Computed values

rhombohedral BaSc₃(BO₃)₄ (#155) by r2SCAN → per-atom electron population of the occupied Ba(5p) states 5.9, normalized first moment of the occupied Ba 5p projected density of states about E_F -9.94 eV, per-atom electron population of the occupied Sc(3d) states 1.1, normalized first moment of the occupied Sc 3d projected density of states about E_F -3.11 eV, per-atom electron population of the occupied B(2p) states 1.0, normalized first moment of the occupied B 2p projected density of states about E_F -4.26 eV
monoclinic Pt₄CuSn (#12) by r2SCAN → per-atom electron population of the occupied Sn(5p) states 2.7, normalized first moment of the occupied Sn 5p projected density of states about E_F -4.99 eV
monoclinic Ti₃Cr₃Si₅ (#12) by r2SCAN → per-atom electron population of the occupied Ti(3d) states 3.1, normalized first moment of the occupied Ti 3d projected density of states about E_F -2.13 eV, per-atom electron population of the occupied Cr(3d) states 5.4, normalized first moment of the occupied Cr 3d projected density of states about E_F -2.28 eV, per-atom electron population of the occupied Si(3p) states 2.9, normalized first moment of the occupied Si 3p projected density of states about E_F -4.01 eV
La2Ir2In (Immm) by r2SCAN → per-atom electron population of the occupied In(5s) states 1.2, normalized first moment of the occupied In 5s projected density of states about E_F -6.18 eV, per-atom electron population of the occupied In(5p) states 2.0, normalized first moment of the occupied In 5p projected density of states about E_F -2.64 eV
monoclinic HfNbFeSi₂ (#12) by r2SCAN → per-atom electron population of the occupied Si(3p) states 2.9, normalized first moment of the occupied Si 3p projected density of states about E_F -3.92 eV
Rb3DyBi2S6 (C2/m) by r2SCAN+rVV10 → per-atom electron population of the occupied S(3p) states 4.9, centroid of the occupied S 3p PDOS (E_VBM = 0) -1.68 eV
ScIr4Ge2 (P42/mnm) by r2SCAN → per-atom electron population of the occupied Sc(3d) states 1.8, normalized first moment of the occupied Sc 3d projected density of states about E_F -2.46 eV, per-atom electron population of the occupied Ir(5d) states 8.0, normalized first moment of the occupied Ir 5d projected density of states about E_F -3.51 eV, per-atom electron population of the occupied Ge(4s) states 1.4, normalized first moment of the occupied Ge 4s projected density of states about E_F -10.43 eV
Cs2(UO2)2(SeO4)3 (P-421m) by r2SCAN → per-atom electron population of the occupied Se(4p) states 1.4, centroid of the occupied Se 4p PDOS (E_VBM = 0) -5.24 eV, per-atom electron population of the occupied O(2p) states 4.7, centroid of the occupied O 2p PDOS (E_VBM = 0) -2.08 eV